First-principles data

r²SCAN+rVV10 run on Sb2OTe2 (C2/m) finished: dE_g/dP = -108 meV/GPa, calculated volume deformation potential of the band gap aV = 2.65 eV, calculated slope of the minimum direct gap vs. ln(V/V0) = 2.91 eV, bulk modulus of elasticity = 24.5 GPa